Antimony replacing germanium in monoclinic La3GeSe2 (No. 12) (1-in-5 replacement) was studied in r²SCAN, where its substitution energy E_sub equals -0.6 eV.
Sn4AsSbBr2 (P2/m) was studied in optB86b-vdW, where its V/N equals 30 Å³ per atom.
Within r²SCAN+U, trigonal RbMoS2O8 (No. 147) is found to have a Curie temperature of 4.7 K, a T_MF of 9.8 K, a Weiss temperature θ_W of 9.8 K and a width of the magnon spectrum of 2.5 meV.
rhombohedral Ga3In2As4Sb (No. 160) (lattice parameters set to In2Ga3P4Sb values) was studied in HSE06, where its theoretical E_g equals 0.5 eV.
hexagonal SrHSBr (No. 186) was studied in r²SCAN, where its lowest zone-center optical phonon frequency (negative if imaginary) equals 26.58 cm-1.
trigonal Cd2MgK3Cl9 (No. 164) was studied in r²SCAN+rVV10 shifted to the HSE06 gap, where its long-wavelength refractive index equals 1.71, its high-frequency relative permittivity equals 2.92, its index of refraction at 589 nm equals 1.73, its birefringence in the long-wavelength limit equals 0.000, its Δn at 589 nm equals 0.001 and its Abbe number (ν_d) equals 38.
ThCo5 (P6/mmm) was studied in r²SCAN, where its bulk resistivity times mean free path along the axis where the product is largest equals 17.4 ×10⁻¹⁶ Ω m² and its transport spin polarization equals 44 %.
I-42d CaGeN2(110) on Fd-3m Si(110), fit 2 was studied in r²SCAN+rVV10 with HSE06 band edges, where its E_v(CaGeN2) - E_v(Si) equals -1.10 eV and its E_c(CaGeN2) - E_c(Si) equals 1.80 eV.
Within LDA, orthorhombic TlNaSeTe (No. 24) (remark: doubtful: it includes the strain energy of another functional's geometry) is found to have a ΔH_f of -0.4 eV atom⁻¹.
Within HSE06 + spin-orbit coupling, p-type conduction in arsenopyrite-type RhP2 (No. 14) is found to have a maximum PF/τ at room temperature of 17 ×10¹⁰ W/(m K² s), a maximum PF/τ at 600 K of 52 ×10¹⁰ W/(m K² s) and a maximum PF/τ at 900 K of 88 ×10¹⁰ W/(m K² s).
Within r²SCAN+rVV10, triclinic C16H23N3O6 (No. 1) is found to have a hole mass 12° off the a-axis of 3.6 mₑ and a hole effective mass m_h* at 14° from the b* axis of 8.8 mₑ.
Al on In's site in Ag2InAlTe4 (I-4) (in the growth that favours it most) was studied in r²SCAN+rVV10 with HSE06 band edges, where its defect formation energy of the 0 charge state for E_F at the valence band edge equals 0.05 eV.
Within r²SCAN, monoclinic Sn5Ga2In5 (No. 12) is found to have a number of electrons in occupied 5s states per In atom of 1.3, a band center ε_5s − E_F of occupied In states of -4.54 eV, a number of electrons in occupied 5p states per In atom of 1.7, a band center ε_5p − E_F of occupied In states of -4.02 eV, a number of electrons in occupied 4s states per Ga atom of 1.4 and a band center ε_4s − E_F of occupied Ga states of -5.35 eV.
Within r²SCAN + spin-orbit coupling, conduction electrons in rhombohedral BiSiSe3 (No. 148) (remark: The undoped crystal's own electrons and holes change the coefficient by 10 μV/K or more up to 10¹⁸ per cm³ at 600 K and up to 10¹⁹ at 900 K, and the second set's often at heavier doping and lower temperature too. Those values hang on the gap, and on giving electrons and holes the same relaxation time. r2SCAN usually makes a gap too narrow. HSE06 gives these bands a gap of 0.72 eV) is found to have a maximum PF/τ at room temperature of 5.6 ×10¹⁰ W/(m K² s), a maximum PF/τ at 600 K of 13 ×10¹⁰ W/(m K² s) and a maximum PF/τ at 900 K of 20 ×10¹⁰ W/(m K² s).
Conduction electrons in orthorhombic perovskite ScNdO3 was studied in HSE06, where its thermoelectric power at 900 K and a carrier density of 1e+18 cm⁻³ equals -816 μV K⁻¹, its thermoelectric power at 900 K and a carrier density of 1e+19 cm⁻³ equals -617 μV K⁻¹, its thermoelectric power at 900 K and a carrier density of 1e+20 cm⁻³ equals -419 μV K⁻¹ and its thermoelectric power at 900 K and a carrier density of 1e+21 cm⁻³ equals -222 μV K⁻¹.
Within PET-MAD-S 1.6 (machine-learned potential), a neutral Rh-on-Hf antisite in HfRhP (P31m) (27-atom cell, from the pure elements) is found to have a formation enthalpy of 1.8 eV.